sodium strontium plutonium fluoride Na2SrPuF8 in I-4m2 | r2SCAN+U | average partial charge on sodium by Bader partitioning 0.92 e | average partial charge on strontium by Bader partitioning 1.72 e | average partial charge on plutonium by Bader partitioning 2.79 e | average partial charge on fluorine by Bader partitioning -0.79 e
intermetallic ScFePt2 in P4/mmm | r2SCAN | position of the reflectivity dip 630 nm | R at the reflectance dip 51 %
InGaZnO4 in P2/m, interstitial F, an ordered alloy | HSE06 (remark: F_i can rearrange into a lower defect; shallow levels aren't counted) | highest stable charge state q_max 2 e | most negative stable charge state -1 e
barium iridium oxide Ba2IrO6 in Fm-3m | PBEsol | electronic density of states near the Fermi level (within about 0.2 eV) 0.567 states/eV per atom
AuSiP2 in P-4m2 | LDA | lowest optical-branch frequency at the BZ center (negative for an imaginary mode) 97.02 1/cm
cobalt chromium fluoride CoCrF7 in C2/m | derived from the RPA on the spins' coupling (on r2SCAN+U's orbitals) | energy gain of the best antiparallel spin arrangement over parallel alignment in the random phase approximation 39 meV per magnetic atom
hafnium germanide HfGe in P63/mmc | r2SCAN | unscreened free-carrier plasma energy ħω_p 2.81 eV | lowest of the three principal unscreened plasma energies 2.56 eV | ħω of the lowest plasmon 17.12 eV | opaque-surface solar absorptance α_sol 49 % | T_vis of a 10 nm film 27 % | width of the energy range where the principal components of Re ε differ in sign 0.00 eV
magnesium vanadium oxide Mg5VO6 in C2/m, T = 600 K | r2SCAN+U | a-axis lattice thermal conductivity 14 W m-1 K-1 | lattice contribution to the b-axis thermal conductivity 13 W m-1 K-1 | κ_lat (c axis) 14 W m-1 K-1
SrCu(TeO3)2 in C2/c | r2SCAN | calculated smallest direct gap 1.81 eV | calculated band-gap energy (incl. SOC) 1.78 eV
PrGdCu2O2Se2 in P4mm | r2SCAN | m_e* (DOS) 0.31 m0 | N_c at 300 K 4.4e+18 per cm³ | separation between the lowest conduction band and the next one of the same spin 0.30 eV | effective mass of a hole (m*_h) 0.93 m0 | hole density-of-states effective mass 2.3 m0 | effective DOS N_v (T = 300 K) 8.9e+19 per cm³
tychite (Na6Mg2(CO3)4(SO4)), T = 300 K | r2SCAN | cubic force at classical thermal amplitudes (% of harmonic) 14 | percent of lattice heat conduction due to interband phonon tunneling 42
In2CrGeSe6 in C2/c | r2SCAN+rVV10 shifted to the HSE06 gap | n(0) 3.80 | electronic dielectric constant 14.4 | RI at 589 nm 3.54 | static electronic birefringence 0.442 | refractive-index anisotropy at 589 nm 0.514 | photon energy at which the direct absorption coefficient reaches 1 μm⁻¹ 0.49 eV